| Crystal | Symmetry | Theory | Result |
|---|---|---|---|
| Zr2NiSb4 | P-4m2 | DFT-PBE | volume of the conventional unit cell (Z = 1) 157.8 Å³ |
| tetragonal BaTiO3 | P4mm | DFT-PBEsol | unit cell volume 64.06 Å³; number of atoms in the cell 5; volume per atom 12.81 Å³ |
| YPt2Al | P6_3/mmc, hexagonal | DFT (r2SCAN) | conventional cell volume 149.0 Å³; number of formula units Z 2 |
| thortveitite (scandium disilicate) | C2/m, monoclinic | DFT (r2SCAN) | volume of the unit cell (Z = 2) 253.1 Å³ |
| Ti3Bi | Pm-3n | DFT (r2SCAN) | conventional cell volume 149.8 Å³; number of atoms in the cell 8 |
| TlScTi7O16 | P1, triclinic | r2SCANh | volume of the unit cell (25 atoms) 385.5 Å³ |
| Ba4AgInSe6 | P2_1/c, monoclinic | r2SCAN+rVV10 | volume of the unit cell (Z = 4) 1484 Å³ |
| TbInS2 | R-3m, rhombohedral | DFT-PBEsol | unit-cell volume (hexagonal axes, 12 atoms) 294.0 Å³; volume per atom 24.50 Å³ |
| La2FeO4 | I4/mmm, tetragonal | DFT-PBEsol | unit cell volume 181.7 Å³; number of formula units Z 2; volume per atom 12.98 Å³ |
| Be(N3)Cl | C2/m, monoclinic | r2SCAN+rVV10 | unit cell volume (20 atoms) 312.8 Å³ |
| Ca3La2Zn4Te3 | P-3m1, trigonal | DFT (r2SCAN) | cell volume V 334.0 Å³; number of formula units Z 1 |
| Sn3O2 | P2/m | r2SCAN+rVV10 | unit cell volume 1446 Å³; number of atoms in the cell 80 |